Calculated properties

r2SCAN+rVV10 run on IrO2(101) [P42/mnm] grown on Li2O(111) [Fm-3m] finished: shortest distance across = 1.81 Å, interface dipole = 2.72 eV